Simulation summary

- Ge2 Pb1 Si1 [P3m1]: PBE volume of the conventional unit cell 108.2 Å³, number of atoms in the cell 4, volume per atom 27.05 Å³